Simulation summary

[r2SCAN+rVV10] potassium gold iodide (KAuI6) (P-1): ΔHf = -0.5 eV/atom
[r2SCAN+rVV10 with HSE06 band edges] LaMg3Bi3 intermetallic (R-3), point defect Zr_La (remark: further charges may be stable): number of singly occupied orbitals in the +1 charge state = 0.00, number of singly occupied orbitals in the 0 charge state = 1, number of singly occupied orbitals in the -1 charge state = 2
[MACE-MPA-0 (machine-learned potential)] titanium niobium oxide (TiNbO4) (I-4m2), strained +4.5% in shear between [100] and [001]: strain energy = 2.993 meV atom⁻¹, τ_shear = 1.767 GPa
[r2SCAN+rVV10] calcium rhodium telluride (Ca6RhTe2) (P-62m): N(EF) with SOC = 0.28 per eV per atom